Computed values

With r²SCAN, we obtain for N2 P1 Rb1 (C2/c) an average Bader charge of Rb of 0.87 e, an average Bader charge of P of 3.49 e and an average Bader charge of N of -2.18 e.
Calculations on PtCuZn4 (C2/m) with r²SCAN yield an average Bader charge of Pt of -1.06 e, an average Bader charge of Cu of -0.08 e and an average Bader charge of Zn of 0.29 e.
With r²SCAN, we obtain for Ag3 Al2 Sc1 (P6₃/mmc) an average Bader charge of Sc of 1.52 e, an average Bader charge of Ag of -1.03 e and an average Bader charge of Al of 0.79 e.
Calculations on Cu4 Mn1 Pd1 (C2/m) with r²SCAN yield an average Bader charge of Mn of 0.76 e, an average Bader charge of Pd of -0.54 e and an average Bader charge of Cu of -0.05 e.
Calculations on C₉H₉Br₂CuN₂ (C2/m) with r²SCAN+rVV10 yield an average Bader charge of N of -1.29 e, an average Bader charge of H of 0.11 e, an average Bader charge of Cu of 0.53 e, an average Bader charge of C of 0.25 e and an average Bader charge of Br of -0.61 e.
With r²SCAN+U, we obtain for Co1 Li3 Na2 O4 (Pnnm) an average Bader charge of Na of 0.86 e, an average Bader charge of Li of 0.88 e, an average Bader charge of Co of 1.49 e and an average Bader charge of O of -1.46 e.
Calculations on Ba4GaSn3 (Pmm2) with r²SCAN yield an average Bader charge of Ba of 1.18 e, an average Bader charge of Ga of -1.01 e and an average Bader charge of Sn of -1.23 e.
Calculations on C₃₀H₃₀CoF₆N₆O₂ (P-1) with r²SCAN+rVV10 yield an average Bader charge of N of -1.31 e, an average Bader charge of H of 0.06 e, an average Bader charge of Co of 1.38 e, an average Bader charge of C of 0.38 e, an average Bader charge of O of -1.24 e and an average Bader charge of F of -0.68 e.
Calculations on Ag1 Ge2 Mg1 Sr1 (I-4m2) with r²SCAN yield an average Bader charge of Sr of 1.39 e, an average Bader charge of Mg of 1.54 e, an average Bader charge of Ag of -0.52 e and an average Bader charge of Ge of -1.20 e.
Calculations on Ba2 Nb1 S6 Sc1 (R-3m) with r²SCAN yield an average Bader charge of Ba of 1.58 e, an average Bader charge of Sc of 1.83 e, an average Bader charge of Nb of 2.10 e and an average Bader charge of S of -1.18 e.
Calculations on Au5 Pd5 Sr2 (Pmmm) with r²SCAN yield an average Bader charge of Sr of 1.50 e, an average Bader charge of Pd of -0.21 e and an average Bader charge of Au of -0.39 e.
With r²SCAN, we obtain for Al6 Sc1 Zr5 (Immm) an average Bader charge of Sc of 1.28 e, an average Bader charge of Zr of 0.75 e and an average Bader charge of Al of -0.84 e.
Calculations on LaAgSe2 (Cc) with r²SCAN+rVV10 yield an average Bader charge of Ag of 0.32 e, an average Bader charge of La of 1.84 e and an average Bader charge of Se of -1.08 e.
Calculations on Ag4 Ca5 Sn1 (P4/mmm) with r²SCAN yield an average Bader charge of Ca of 1.34 e, an average Bader charge of Ag of -1.32 e and an average Bader charge of Sn of -1.41 e.
Calculations on Bi3 Sb3 Y10 (P-62m) with r²SCAN+rVV10 yield an average Bader charge of Y of 1.25 e, an average Bader charge of Bi of -2.02 e and an average Bader charge of Sb of -2.14 e.
Calculations on Co4 Sn6 Zr1 (I-42m) with r²SCAN yield an average Bader charge of Zr of 1.46 e, an average Bader charge of Co of -0.54 e and an average Bader charge of Sn of 0.11 e.
Calculations on Ag3 Br6 I2 Np1 (C2/m) with r²SCAN+U yield an average Bader charge of Ag of 0.52 e, an average Bader charge of Np of 2.16 e, an average Bader charge of I of -0.25 e and an average Bader charge of Br of -0.54 e.
With r²SCAN, we obtain for Mg4Ag3Zn (R-3m) an average Bader charge of Mg of 1.55 e, an average Bader charge of Ag of -1.62 e and an average Bader charge of Zn of -1.34 e.
With r²SCAN, we obtain for BaRuGa3 (Pm-3m) an average Bader charge of Ba of 1.10 e, an average Bader charge of Ru of -1.04 e and an average Bader charge of Ga of -0.02 e.
With r²SCAN+rVV10, we obtain for Au1 Ba1 Bi1 Pt1 Sb1 (P2₁/m) an average Bader charge of Ba of 1.33 e, an average Bader charge of Pt of -1.08 e, an average Bader charge of Au of -0.66 e, an average Bader charge of Bi of 0.30 e and an average Bader charge of Sb of 0.11 e.
With r²SCAN, we obtain for Al7 Co16 Zr6 (Fm-3m) an average Bader charge of Zr of 1.46 e, an average Bader charge of Co of -1.28 e and an average Bader charge of Al of 1.67 e.
Calculations on Fe3 O24 P6 Sb1 Sr2 (R3) with r²SCAN+U yield an average Bader charge of Sr of 1.73 e, an average Bader charge of Fe of 2.09 e, an average Bader charge of Sb of 3.22 e, an average Bader charge of P of 3.89 e and an average Bader charge of O of -1.51 e.
Calculations on Np3 Pa1 Rb3 S8 (R-3m) with r²SCAN+rVV10 yield an average Bader charge of Rb of 0.81 e, an average Bader charge of Pa of 2.20 e, an average Bader charge of Np of 1.89 e and an average Bader charge of S of -1.29 e.
Calculations on CaCl₂·H₂O (Pnma) with r²SCAN+rVV10 yield an average Bader charge of Ca of 1.63 e, an average Bader charge of O of -1.27 e, an average Bader charge of H of 0.62 e and an average Bader charge of Cl of -0.80 e.
With r²SCAN, we obtain for RbK2GeF8 (P2/m) an average Bader charge of Rb of 0.93 e, an average Bader charge of K of 0.91 e, an average Bader charge of Ge of 2.78 e and an average Bader charge of F of -0.69 e.
With r²SCAN+U, we obtain for Fe1 H1 Li1 O7 P2 (P-1) an average Bader charge of Li of 0.93 e, an average Bader charge of Fe of 1.55 e, an average Bader charge of H of 0.67 e, an average Bader charge of P of 3.88 e and an average Bader charge of O of -1.56 e.
With r²SCAN+rVV10, we obtain for Au1 Br6 Pb2 (P2₁/c) an average Bader charge of Pb of 1.23 e, an average Bader charge of Au of 0.46 e and an average Bader charge of Br of -0.49 e.
With r²SCAN, we obtain for La1 Mg8 (I4/mmm) an average Bader charge of La of 0.46 e and an average Bader charge of Mg of -0.06 e.
With r²SCAN+rVV10, we obtain for Br6 Cd2 Cs1 Li1 (C2/c) an average Bader charge of Cs of 0.85 e, an average Bader charge of Li of 0.92 e, an average Bader charge of Cd of 1.07 e and an average Bader charge of Br of -0.65 e.
With r²SCAN, we obtain for Au2 Ba1 Ca1 Mg1 (I-4m2) an average Bader charge of Ba of 1.25 e, an average Bader charge of Ca of 1.30 e, an average Bader charge of Mg of 1.19 e and an average Bader charge of Au of -1.87 e.
With r²SCAN, we obtain for Cr1 Nb6 Rh1 (I4/mmm) an average Bader charge of Nb of 0.29 e, an average Bader charge of Cr of -0.21 e and an average Bader charge of Rh of -1.51 e.
Calculations on Bi1 Cs1 I6 Rb2 (R3) with r²SCAN+rVV10 yield an average Bader charge of Cs of 0.82 e, an average Bader charge of Rb of 0.84 e, an average Bader charge of Bi of 1.24 e and an average Bader charge of I of -0.62 e.